With PBEsol, we obtain for orthorhombic GeSiO4 (C2221) a cell volume of 351.3 Å³ and a number of formula units Z of 4.
Calculations on trigonal Ru2YO6 (P-31m) with r2SCAN yield a unit cell volume of 111.2 Å³ and a number of formula units Z of 1.
With PET-OMAD-S (machine-learned potential), we obtain for L12 SnPt3 a unit cell volume of 64.17 Å³ and a number of atoms in the cell of 4.
Calculations on hexagonal GaInSSe (P-6m2) with PET-MAD-S 1.6+D3(BJ) (machine-learned potential) yield a conventional cell volume of 200.6 Å³, a number of formula units Z of 2 and a volume per atom of 25.08 Å³.
With EAM (force field), we obtain for TiW2Mo4Al (R3m) a volume of the unit cell (hexagonal axes, 48 atoms) of 780.6 Å³ and a volume per atom of 16.26 Å³.
Calculations on orthorhombic MoW3Si8 (Immm) with PBE yield a unit cell volume (24 atoms) of 327.8 Å³ and a volume per atom of 13.66 Å³.
With PBEsol, we obtain for tetragonal ZrTiSr2O6 (P4/mmm) a unit cell volume of 130.0 Å³, a number of atoms in the cell of 10 and a volume per atom of 13.00 Å³.
With r2SCAN+D3(BJ)-ATM, we obtain for Ga4Se3S (Pm) a unit cell volume of 192.0 Å³ and a number of formula units Z of 1.
With LDA, we obtain for rhombohedral cesium hexafluoroiodate(V) (R-3m) a unit cell volume (hexagonal axes, 24 atoms) of 429.2 Å³.
With r2SCAN, we obtain for orthorhombic SnAg3 (Cmcm) a cell volume (16 atoms) of 307.4 Å³.
With r2SCAN+rVV10, we obtain for Ru2TiSi (Fm-3m) a unit cell volume (Z = 4) of 210.4 Å³.
Calculations on orthorhombic SnCs2Sb2 (Ibam) with r2SCAN+rVV10 yield a cell volume V of 929.2 Å³, a number of formula units Z of 4 and a volume per atom of 46.46 Å³.